DFT results

## NaOH·H2O [Pna21]
r2SCAN results
hydrostatic piezoelectric coefficient: 5.5 pC/N
least principal strain coefficient in a field along the polar axis: -11.4 pC/N
largest piezoelectric shear coefficient: 21.3 pC/N
largest coupling of a shear thickness vibration: 7.5 %

## Ba2 F7 Li3 [P-421m]
r2SCAN results
hydrostatic piezoelectric coefficient: 0.0 pC/N
largest piezoelectric shear coefficient: 5.7 pC/N
largest coupling of a shear thickness vibration: 1.0 %

## Cs1 Nb1 O6 W1 [Cc]
r2SCAN results
hydrostatic piezoelectric coefficient: 23.1 pC/N
largest piezoelectric shear coefficient: 105.5 pC/N
largest coupling of a shear thickness vibration: 44.2 %